Calculated properties

We ran DD-RSH-CAM on Mg4P6N12S (space group I-43m) and found that its computed maximum bandgap in the neighbourhood of the Fermi energy is 7.583 eV and its computed highest occupied to lowest unoccupied eigenvalue gap is 7.583 eV. We ran HSE06 on 15R-ZnS and found that its computed maximum bandgap in the neighbourhood of the Fermi energy is 3.374 eV and its computed highest occupied to lowest unoccupied eigenvalue gap is 3.374 eV. In the lab, ZnS (β, F-43m) shows a band gap of 3.6 eV (0 K). When an indium substitutional on aluminum (site 2 of 2) in ordered Ga0.75Al0.25Se (space group P3m1) (with 12.5% indium) is calculated with LC-ωPBE, the computed maximum bandgap in the neighbourhood of the Fermi energy is 6.194 eV and the computed highest occupied to lowest unoccupied eigenvalue gap is 6.194 eV. We ran HSE06 on a hafnium substitutional on platinum in PtN2 (platinum nitride) (space group Pa-3) (site fraction 1/8) and found that its computed maximum bandgap in the neighbourhood of the Fermi energy is 1.682 eV and its computed highest occupied to lowest unoccupied eigenvalue gap is 1.682 eV.